Simulation summary

At the r2SCAN+rVV10 level, ordered Cs₁.₅Na₀.₅ThS₃ (C2/m) shows a conduction-band density-of-states effective mass of 1.5 m_e, a conduction band effective density of states Nc at room temperature of 4.4e+19 cm⁻³, an energy separation between the two lowest conduction bands of 0.27 eV, an effective mass of holes of 2.8 m_e, a density of states effective mass of holes of 7.6 m_e and an effective density of states in the valence band at room temperature of 5.3e+20 cm⁻³. According to r2SCAN, MgTiSiO₅ (Cc) has a conduction-band density-of-states effective mass of 4.2 m_e, a conduction band effective density of states Nc at room temperature of 2.1e+20 cm⁻³, an energy separation between the two lowest conduction bands of 0.08 eV, an effective mass of holes of 5.0 m_e, a density of states effective mass of holes of 11 m_e and an effective density of states in the valence band at room temperature of 9e+20 cm⁻³. At the r2SCAN+U level, Rb2GeVF6 (Fm-3m) shows a conduction-band density-of-states effective mass of 2.2 m_e, a conduction band effective density of states Nc at room temperature of 8.3e+19 cm⁻³, a gap to the next-higher conduction band in the same spin channel of 0.26 eV, a separation between the spin-up and spin-down conduction band minima of 0.25 eV, an effective mass of holes of 28 m_e and a density of states effective mass of holes of 27 m_e. According to r2SCAN+rVV10, SnAs₄Te₇ (P-3m1) has a conduction-band density-of-states effective mass of 0.82 m_e, a conduction band effective density of states Nc at room temperature of 1.9e+19 cm⁻³, an energy separation between the two lowest conduction bands of 0.01 eV, an effective mass of holes of 0.21 m_e, a density of states effective mass of holes of 0.82 m_e and an effective density of states in the valence band at room temperature of 1.9e+19 cm⁻³. At the r2SCAN+rVV10 level, CeGdO2Br2 (P4mm) shows a conduction-band density-of-states effective mass of 1.9 m_e, a conduction band effective density of states Nc at room temperature of 6.4e+19 cm⁻³, a gap to the next-higher conduction band in the same spin channel of 0.33 eV, a separation between the spin-up and spin-down conduction band minima of 0.57 eV, an effective mass of holes of 40 m_e and a density of states effective mass of holes of 16 m_e. According to r2SCAN, K₃TbGe₃O₈(OH)₂ (Pnma) has a conduction-band density-of-states effective mass of 0.48 m_e, a conduction band effective density of states Nc at room temperature of 8.3e+18 cm⁻³, an energy separation between the two lowest conduction bands of 0.68 eV, an effective mass of holes of 17 m_e, a density of states effective mass of holes of 20 m_e and an effective density of states in the valence band at room temperature of 2.3e+21 cm⁻³. According to r2SCAN, Cs₄Mg₃F₁₀ (Cmce) has a conduction-band density-of-states effective mass of 0.49 m_e, a conduction band effective density of states Nc at room temperature of 8.7e+18 cm⁻³, an energy separation between the two lowest conduction bands of 0.68 eV, an effective mass of holes of 6.7 m_e, a density of states effective mass of holes of 12 m_e and an effective density of states in the valence band at room temperature of 1.1e+21 cm⁻³. At the r2SCAN level, CsLaCuO3 (C2/m) shows a conduction-band density-of-states effective mass of 6.8 m_e, a conduction band effective density of states Nc at room temperature of 4.5e+20 cm⁻³, a gap to the next-higher conduction band in the same spin channel of 0.00 eV, an effective mass of holes of 0.83 m_e, a density of states effective mass of holes of 5.3 m_e and an effective density of states in the valence band at room temperature of 3e+20 cm⁻³. At the r2SCAN+U+rVV10 level, CsHgMoCl6 (P312) shows a conduction-band density-of-states effective mass of 1.4 m_e, a conduction band effective density of states Nc at room temperature of 4.3e+19 cm⁻³, a gap to the next-higher conduction band in the same spin channel of 0.18 eV, an effective mass of holes of 6.8 m_e, a density of states effective mass of holes of 9.1 m_e and an effective density of states in the valence band at room temperature of 6.9e+20 cm⁻³. At the r2SCAN+U level, BaMnO4 (P212121) shows a conduction-band density-of-states effective mass of 9.1 m_e, a conduction band effective density of states Nc at room temperature of 6.9e+20 cm⁻³, a gap to the next-higher conduction band in the same spin channel of 0.00 eV, a separation between the spin-up and spin-down conduction band minima of 0.98 eV, an effective mass of holes of 9.1 m_e and a density of states effective mass of holes of 11 m_e. At the r2SCAN+rVV10 level, NaSn₂SbBr₈ (P2/m) shows a conduction-band density-of-states effective mass of 1.6 m_e, a conduction band effective density of states Nc at room temperature of 5e+19 cm⁻³, an energy separation between the two lowest conduction bands of 0.03 eV, an effective mass of holes of 0.56 m_e, a density of states effective mass of holes of 0.57 m_e and an effective density of states in the valence band at room temperature of 1.1e+19 cm⁻³. According to r2SCAN+rVV10, C15H10Br2N2O2 (P-1) has a conduction-band density-of-states effective mass of 11 m_e, a conduction band effective density of states Nc at room temperature of 9e+20 cm⁻³, an energy separation between the two lowest conduction bands of 0.00 eV, an effective mass of holes of 9.6 m_e, a density of states effective mass of holes of 7.6 m_e and an effective density of states in the valence band at room temperature of 5.3e+20 cm⁻³. According to r2SCAN+rVV10, Li2Pb3USe6 (C2/m) has a conduction-band density-of-states effective mass of 10 m_e, a conduction band effective density of states Nc at room temperature of 8.4e+20 cm⁻³, a gap to the next-higher conduction band in the same spin channel of 0.00 eV, an effective mass of holes of 0.69 m_e, a density of states effective mass of holes of 0.61 m_e and an effective density of states in the valence band at room temperature of 1.2e+19 cm⁻³. At the r2SCAN+rVV10 level, CsK₂In₃Cl₆ (C2/m) shows a conduction-band density-of-states effective mass of 0.61 m_e, a conduction band effective density of states Nc at room temperature of 1.2e+19 cm⁻³, an energy separation between the two lowest conduction bands of 0.50 eV, an effective mass of holes of 2.6 m_e, a density of states effective mass of holes of 3.6 m_e and an effective density of states in the valence band at room temperature of 1.7e+20 cm⁻³. According to r2SCAN+rVV10, Sr5Ge2P6 (Pbam) has a conduction-band density-of-states effective mass of 0.28 m_e, a conduction band effective density of states Nc at room temperature of 3.7e+18 cm⁻³, an energy separation between the two lowest conduction bands of 0.20 eV, an effective mass of holes of 0.58 m_e, a density of states effective mass of holes of 2.5 m_e and an effective density of states in the valence band at room temperature of 1e+20 cm⁻³. According to r2SCAN+U+rVV10, VF₃·3H₂O (R3m) has a conduction-band density-of-states effective mass of 27 m_e, a conduction band effective density of states Nc at room temperature of 3.5e+21 cm⁻³, a gap to the next-higher conduction band in the same spin channel of 1.23 eV, a density of states effective mass of holes of 42 m_e, an effective density of states in the valence band at room temperature of 6.7e+21 cm⁻³ and a spacing between the uppermost valence band and the next one of like spin of 0.00 eV. According to r2SCAN+U, Mg₁₄ZnNiO₁₆ (Pmmm) has a conduction-band density-of-states effective mass of 10 m_e, a conduction band effective density of states Nc at room temperature of 8.3e+20 cm⁻³, a gap to the next-higher conduction band in the same spin channel of 0.01 eV, an effective mass of holes of 1.9 m_e, a density of states effective mass of holes of 3.4 m_e and an effective density of states in the valence band at room temperature of 1.5e+20 cm⁻³. At the r2SCAN+rVV10 level, C13H11AgClN3 (P-1) shows a conduction-band density-of-states effective mass of 6.4 m_e, a conduction band effective density of states Nc at room temperature of 4.1e+20 cm⁻³, an energy separation between the two lowest conduction bands of 0.02 eV, an effective mass of holes of 9.5 m_e, a density of states effective mass of holes of 7.2 m_e and an effective density of states in the valence band at room temperature of 4.8e+20 cm⁻³. According to r2SCAN+U, PmCrWO6 (P-31c) has a conduction-band density-of-states effective mass of 2.2 m_e, a conduction band effective density of states Nc at room temperature of 8e+19 cm⁻³, a gap to the next-higher conduction band in the same spin channel of 0.15 eV, a separation between the spin-up and spin-down conduction band minima of 0.10 eV, an effective mass of holes of 5.9 m_e and a density of states effective mass of holes of 8.2 m_e. According to r2SCAN+U, MgMn₂O₄ (Cm) has a conduction-band density-of-states effective mass of 2.9 m_e, a conduction band effective density of states Nc at room temperature of 1.2e+20 cm⁻³, a gap to the next-higher conduction band in the same spin channel of 0.41 eV, an effective mass of holes of 2.4 m_e, a density of states effective mass of holes of 3.5 m_e and an effective density of states in the valence band at room temperature of 1.7e+20 cm⁻³. At the r2SCAN+rVV10 level, C₂H₇NS (Cc) shows a conduction-band density-of-states effective mass of 2.1 m_e, a conduction band effective density of states Nc at room temperature of 7.9e+19 cm⁻³, an energy separation between the two lowest conduction bands of 0.65 eV, an effective mass of holes of 1.6 m_e, a density of states effective mass of holes of 2.0 m_e and an effective density of states in the valence band at room temperature of 7.2e+19 cm⁻³. According to r2SCAN+rVV10, RbCeTe₂ (R-3m) has a conduction-band density-of-states effective mass of 21 m_e, a conduction band effective density of states Nc at room temperature of 2.4e+21 cm⁻³, a gap to the next-higher conduction band in the same spin channel of 0.00 eV, a density of states effective mass of holes of 27 m_e, an effective density of states in the valence band at room temperature of 3.6e+21 cm⁻³ and a spacing between the uppermost valence band and the next one of like spin of 0.81 eV. At the r2SCAN level, BaSnN₂ (I-42d) shows a conduction-band density-of-states effective mass of 0.33 m_e, a conduction band effective density of states Nc at room temperature of 4.7e+18 cm⁻³, an energy separation between the two lowest conduction bands of 1.37 eV, an effective mass of holes of 1.6 m_e, a density of states effective mass of holes of 4.0 m_e and an effective density of states in the valence band at room temperature of 2e+20 cm⁻³. At the r2SCAN+rVV10 level, RbSbS₂ (P-1) shows a conduction-band density-of-states effective mass of 2.7 m_e, a conduction band effective density of states Nc at room temperature of 1.1e+20 cm⁻³, an energy separation between the two lowest conduction bands of 0.04 eV, an effective mass of holes of 4.9 m_e, a density of states effective mass of holes of 5.4 m_e and an effective density of states in the valence band at room temperature of 3.1e+20 cm⁻³.